Calculated properties

Compound & Space group & System & Method & Remark & Result \\
\hline
monoclinic Ba2In2O5 & #15 & - & r2SCAN & - & valence-band separation Ev1 − Ev2 0.14 eV \\
rhombohedral O3Sc2 & #167 & vanadium incorporated on the scandium sublattice & r²SCAN, against HSE06's band edges & - & donor energy level below the bottom of the conduction band 2.94 eV; defect acceptor level above the valence band edge 4.17 eV; depth ΔE of the deepest defect level from the closer of Ec and Ev 2.94 eV; peak emission energy Eem of the defect 2.05 eV; classical capture barrier 1.02 eV \\
triclinic InPS2Se2 & #1 & evaluated at temperature T = 300 K & r²SCAN+rVV10 & - & wavenumber below which modes carry 50% of the heat in a polycrystal with 100 nm grains 39 1/cm; wavenumber below which modes carry 90% of the heat in a polycrystal with 100 nm grains 60 1/cm \\
FrF5 & C2/c & - & r2SCAN & - & Bader partial charge averaged over Fr sites 0.96 e; Bader partial charge averaged over F sites -0.19 e \\
tetragonal GaMn3Ni4 & #139 & - & r2SCAN & - & real part of the dielectric constant at a wavelength of 633 nm -0.26; optical dielectric constant (imaginary part, 633 nm) 15 \\
triclinic C13H8AgF3N2O3S2 & #2 & hydrogen-site vacancy (V_H), crystallographic site 2i, (x, y, z) = (0.47, 0.64, 0.51) & r²SCAN+rVV10 with HSE06 band edges & - & (0/+1) thermodynamic transition level above the valence band edge 0.52 eV; (0/+1) thermodynamic transition level below the conduction band edge 2.90 eV; (−1/0) thermodynamic transition level above the valence band edge 2.34 eV; (−1/0) thermodynamic transition level below the conduction band edge 1.07 eV \\
trigonal Al3Co2Os & #164 & - & r2SCAN & - & volume 12.1 Å³ per atom \\
crystalline AuTa gate electrode on a-HfSiO4, with 7 O/nm² at the interface & - & - & r2SCAN & a learned potential made the glass; this method failed its lab check & gate electrode EWF 5.050 eV \\
EuIrSi3 & I4mm & (100) surface, ending in EuIrSi3 over EuIrSi3 & r2SCAN & - & change in distance of the outermost Eu atoms from the slab midplane on relaxation -0.04 angstrom; change in distance of the outermost Ir atoms from the slab midplane on relaxation -0.08 angstrom; change in distance of the outermost Si atoms from the slab midplane on relaxation -0.03 angstrom \\
monoclinic MoNaO6V & #8 & - & r2SCAN & - & V–O nearest-neighbor distance 1.62 angstrom; Mo–O nearest-neighbor distance 1.71 angstrom; Na–O nearest-neighbor distance 2.32 angstrom \\
α-CaF2 & - & calcium-site vacancy (V_Ca) & HSE06 & the host may rearrange around v_Ca(0) & (−1/0) thermodynamic transition level above the valence band edge 1.64 eV; (−1/0) thermodynamic transition level below the conduction band edge 7.81 eV \\
orthorhombic Sc2Te3 & #70 & - & r²SCAN+rVV10 & - & me* (DOS) 1.1 m_0; NC (300 K) 2.7e+19 per cm³; CB1–CB2 separation 0.00 eV; hole mass 0.32 m_0; density of states effective mass of holes 0.54 m_0; effective density of states in the valence band at 300 K 1e+19 per cm³ \\